First-principles data

At the HSE level, Sr4Fe3RuO12 in P4/mmm, No. 123 shows a computed band gap of 0.44 eV.

At the r²SCAN level, Li2Nb2Se3S in P3m1 (+3% uniaxial strain along [11-20]) (remark: without LO-TO splitting) shows a highest zone-center phonon frequency of 411 cm-1.

According to HSE, Mn3Sb2O4I4 in Cmce has a computed band gap of 2.93 eV.

According to r²SCAN+U, Mn2(SO4)3 in R-3, No. 148 (absolute temperature 600 K) has a frequency below which heat is carried (50%) of 47 cm-1.

According to r²SCAN, Sc2VRu5B2 in P4/mbm, No. 127 has an absorption of a small sphere in water (400 to 700 nm) of 9.0 μm²/μm³ and an absorption of a small sphere in water (700 to 1350 nm) of 4.8 μm²/μm³.

According to G0W0+BSE, La2TaNbO8 in P2, No. 3 (shear strain of +1.5% between the [100] and [010] directions) (remark: doubtful) has a binding energy of the lowest direct exciton of 0.942 eV and a refractive index at 589 nm with excitons of 2.171.

According to LDA, Ba2IrCuCd4 in Amm2, No. 38 has a density of states within about 0.2 eV of the Fermi level of 0.496 states/eV per atom.

According to r²SCAN+rVV10, C8H15N3O2S in P-1, No. 2 has an electrons per atom (filled shells, N 2p) of 3.7, a band centre from the valence band top (filled shells, N 2p) of -7.02 eV, an electrons per atom (filled shells, S 3p) of 4.4 and a band centre from the valence band top (filled shells, S 3p) of -1.36 eV.

According to r²SCAN, CaZn2Ti2O7 in Imm2, No. 44 has a vibrational free energy (50 K) of 66 meV/atom, a vibrational free energy (100 K) of 64 meV/atom, a vibrational free energy (200 K) of 55 meV/atom, a vibrational free energy (298 K) of 39 meV/atom, a vibrational free energy (600 K) of -48 meV/atom and a vibrational free energy (1000 K) of -218 meV/atom.

According to r²SCAN, CaLaPd2P2 in P63/mmc, No. 194 has a band centre from the Fermi level (filled shells, P 3p) of -2.99 eV.

According to r²SCAN, NbMoPd in P4/nmm (+1% biaxial strain in the (001) plane) has a lowest optical phonon at the zone centre (negative if imaginary) of 100.3 cm⁻¹.

According to r²SCAN+rVV10, Sn(100) on HfGeO4(112) (scheelite structure) (remark: this method failed a lab check: a work of adhesion's change between two substrates) has a work of separation of 1.10 J/m², a work of adhesion (at most twice the metal's surface energy) of 1.10 J/m² and a contact angle of 31 degrees.

At the r²SCAN level, SrPbU2O8 in R-3m, No. 166 shows a mean Bader basin volume (Sr) of 15.7 Å³, a mean Bader basin volume (Pb) of 19.7 Å³, a mean Bader basin volume (U) of 13.9 Å³ and a mean Bader basin volume (O) of 12.9 Å³.

At the r²SCAN+rVV10 level, NaBaP in P-62m, No. 189 shows a shear modulus of 24.8 GPa, a Young's modulus of 60.8 GPa, a Poisson ratio of 0.23, a density of 3.77 g/cm³, a hydrostatic bulk modulus of 37.0 GPa and a universal anisotropy index of 0.15.

According to PET-MAD-S 1.6 (machine-learned potential), MgHg2Te3 in Imm2, No. 44 has a lowest optical phonon at the zone centre (negative if imaginary) of 18.91 cm⁻¹.

According to r²SCAN+rVV10, Pnma NiGe (001) on top of 4H SiC (11-20) (remark: this method failed a lab check: work of separation) has a work of separation of 2.50 J/m².

According to r²SCAN, Sr2Mg3ZnSn4 in P-4m2, No. 115 has a density of 4.84 g/cm³.

According to r²SCAN with HSE06 band edges, Ti on Nb's site in Ba3MgNb2O9 in P-3m1 has an emission width at 300 K (electron capture at charge 0) of 0.69 eV.

According to r²SCAN+rVV10, Y8SnBi3Te4 in R-3m, No. 166 has a formation energy of -1.36 eV/atom.

At the r²SCAN level, ScNiRuIn in Pmmm, No. 47 shows a unscreened plasma energy of free electrons of 2.88 eV, a least unscreened plasma energy over polarisations of 2.51 eV, a lowest plasmon of 13.22 eV, a plasmonic quality −ε1/ε2 at 633 nm of 0.09, a sunlight absorbed by an opaque piece of 44 % and a daylight through a 10 nm film of 28 %.

According to HSE06+D3, Rn in Im-3m, No. 229 has a computed smallest direct gap of 6.066 eV.

According to r²SCAN+rVV10, Na2PuGeSe4 in P2/m, No. 10 has a net magnetic moment of 0.00 μB/atom.

According to HSE, KYC8O8 in P4/mcc, No. 124 has a computed band gap of 3.71 eV.

At the rVV10 level, a 2D form of NbSn2S6 in P-31m, No. 162 (thickness of 3 layers) shows a cleavage energy of 0.27 J/m2.